DFT results

crystal & space group & method & result \\
\hline
Fe2Pt3AuNi2 & Pmm2 & DFT (PBEsol) & conventional cell volume 107.6 Å³; number of formula units Z 1 \\
HfNb2In & P4/mmm & SCAN & conventional cell volume (Z = 1) 77.58 Å³ \\
zavaritskite (BiOF) & P4/nmm & r2SCAN meta-GGA & unit-cell volume 87.00 Å³; number of formula units Z 2; volume per atom 14.50 Å³ \\
WHfTe2S2 & Cm & r2SCAN+rVV10 & unit cell volume (Z = 2) 282.3 Å³; volume per atom 23.53 Å³ \\